First-principles data

1. Tl₂Ag₂UTe₄ in #12: r2SCAN+rVV10 nearest neighbours (Ag–Te) 2.79 Å, nearest neighbours (U–Te) 3.07 Å, nearest neighbours (Tl–Te) 3.41 Å
2. BaV₆O₁₁ in #194: r2SCAN nearest neighbours (V–O) 1.84 Å, nearest neighbours (Ba–O) 2.79 Å
3. Ra₂CaPoO₆ in #225: r2SCAN energy above hull 0.0 meV/atom, cohesive energy 4.76 eV/atom, density 8.09 g/cm³, formation energy with spin-orbit coupling -2.260 eV/atom
4. HfCuBi in #139: r2SCAN+rVV10 interband ε2 (3 eV) 14, interband ε2 (5 eV) 8.8
5. Co₂Ni₃Si₁₀ in #71: GFN1-xTB (tight binding) (remark: without LO-TO splitting) highest zone-center phonon 367 cm⁻¹
6. Ti₃Ni₄Bi₂Sb₂ in #121, p-type conduction: r2SCAN + spin-orbit coupling (remark: The undoped crystal's own electrons and holes change the coefficient by 10 μV/K or more up to 10¹⁹ per cm³ at 600 K and up to 10²⁰ at 900 K, and the second set's often at heavier doping and lower temperature too. Those values, of which some even have their sign reversed, hang on the gap, and on giving electrons and holes the same relaxation time. HSE06 gives these bands a gap of 0.63 eV) Seebeck coefficient at 300 K (doping 1e+18 per cm³) 568 μV/K, Seebeck coefficient at 300 K (doping 1e+19 per cm³) 370 μV/K, Seebeck coefficient at 300 K (doping 1e+20 per cm³) 174 μV/K, Seebeck coefficient at 300 K (doping 1e+21 per cm³) 53 μV/K
7. FrBrCl₃ in #1: r2SCAN+rVV10 electron mass (along [1−10]) 0.21 m_e
8. Cu₂ZnSiTeS₃ in #8, calculated at 600 K: r2SCAN lattice thermal conductivity within one 100 nm grain (a) 1.6 W/(m K), lattice thermal conductivity within one 100 nm grain (b) 1.5 W/(m K), lattice thermal conductivity within one 100 nm grain (c) 1.5 W/(m K)
9. C₄H₆CuO₆ in #14: r2SCAN+rVV10 rms displacement along one axis at 0 K (Cu) 0.049 Å, rms displacement along one axis at 0 K (H) 0.136 Å, rms displacement along one axis at 0 K (C) 0.064 Å, rms displacement along one axis at 0 K (O) 0.067 Å
10. TiPtS2Se2 in P-3m1, -0.75% biaxial strain in the (11-20) plane: r2SCAN+rVV10 volume 20.6 Å³ per atom
11. NbVMo₂ in #225: rev-vdW-DF2 volume 15.5 Å³ per atom
12. Cs₂Ni₃S₄ in #194, P_S, Wyckoff position 4e at (0, 0, 0.15): r2SCAN+rVV10 with HSE06 band edges zero phonon line (hole capture at charge -1) 1.38 eV, relaxation energy (hole capture at charge -1) 0.25 eV, mean phonon energy (hole capture at charge -1) 15 meV, lower bound on the Huang Rhys factor (hole capture at charge -1) 16.6, classical barrier to nonradiative capture (hole capture at charge -1) 1.31 eV, emission peak if radiative (hole capture at charge -1) 1.13 eV